{"formula": "B2 ZnSc", "sg": "Pm-3m, no. 221", "xc": "LDA", "unit cell volume [Å³]": 34.63, "number of formula units Z": 1}
{"formula": "monoclinic ordered Mn2Pd4Mg0.5Zn0.5Bi", "sg": "C2/m, no. 12", "xc": "r2SCAN", "unit cell volume (32 atoms) [Å³]": 526.2, "volume per atom [Å³]": 16.44}
{"formula": "tetragonal Li2CdSnTe4 (lithium cadmium tin telluride)", "sg": "I-42m, no. 121", "xc": "MACE-MPA-0 (machine-learned potential)", "unit cell volume (Z = 2) [Å³]": 537.3, "volume per atom [Å³]": 33.58}
{"formula": "La2Lu2SiGeO", "sg": "Cmmm", "xc": "r²SCAN+rVV10", "unit cell volume (28 atoms) [Å³]": 642.4}